First-principles data

[DFT (r2SCAN)] Pd12TaZr3 [P4/mmm, #123]: nearest neighbours (Pd–Pd) = 2.78 Å, nearest neighbours (Ta–Pd) = 2.78 Å, nearest neighbours (Zr–Pd) = 2.82 Å
[DFT (r2SCAN)] PbCa2O3 [P-3m1, #164]: bulk modulus = 109 GPa
[DFT (r2SCAN)] Cu2S [P43212]: gap slope with pressure = 30.0 meV/GPa, theoretical gap slope with log volume = -3.05 eV, theoretical least direct gap slope with log volume = -4.05 eV, hydrostatic bulk modulus = 102 GPa
[r2SCAN+rVV10] ordered In0.125Ga0.875Sb [F-43m, #216]: mean Bader charge (In) = 0.47 e, mean Bader charge (Ga) = 0.38 e, mean Bader charge (Sb) = -0.39 e